Y3NiPdCuAl3 in P-6 | r2SCAN | stiffness matrix element C11: 138 GPa | stiffness matrix element C12: 63.4 GPa | stiffness matrix element C13: 78.0 GPa | stiffness matrix element C33: 140 GPa | stiffness matrix element C44: 53.2 GPa
AlInAs2(100) (P-4m2) [zincblende (110)] with a Ti8C5(01-12) (R-3m) overlayer | r2SCAN+rVV10 (remark: this method failed a lab check: work of separation) | work of separation W_sep: 2.29 J/m^2
Mg2ZrPt4Ge in #123 | r2SCAN+SOC | cell volume per atom: 16 A^3/atom
RbAg2H3 in #71 | PBEsol | lowest optical-branch frequency at the BZ center (negative for an imaginary mode): -570.6 cm-1
MoO3 in #63, valence-band holes | HSE06 + spin-orbit coupling | thermopower at 600 K for a doping level of 1e+18 cm⁻³: 732 uV/K | thermopower at 600 K for a doping level of 1e+19 cm⁻³: 534 uV/K | thermopower at 600 K for a doping level of 1e+20 cm⁻³: 336 uV/K | thermopower at 600 K for a doping level of 1e+21 cm⁻³: 140 uV/K
La5Pd2Ga in I4/mcm | r2SCAN | real part of the dielectric constant at a wavelength of 633 nm: -8.2 | imaginary permittivity ε″ at 633 nm: 19
Na3Sr3Bi2P in #189 | r2SCAN+rVV10 | conduction-band effective mass parallel to the ab plane: 0.14 m_0 | effective mass of electrons along the crystallographic c axis: 0.13 m_0
CsB9H14 in #2 | r2SCAN | energy above the hull (EAH): 71 meV atom⁻¹ | crystal binding energy relative to isolated atoms: 3.90 eV per atom | crystallographic density D_x: 1.68 g/cm³